Computed values

AuSnSbTe3 (space group P21/m), 119Sn Mössbauer spectrum by r²SCAN+rVV10 → δIS (Sn, rel. to CaSnO3 or SnO2) 3.52 mm/s, QS(Sn) -0.51 mm/s, Sn-site Vzz 5.74 ×10²¹ V/m², ηQ(Sn) 0.68
Hf5N4 (space group I4/m) by r2SCAN meta-GGA → incompressibility 241 GPa
Ba2YS3 (space group P-3m1) by r²SCAN+rVV10 → volume 27.7 Å³/atom
Nb3ZrSi2Sn2 (space group P-6m2) by r2SCAN meta-GGA → E_form -0.35 eV atom⁻¹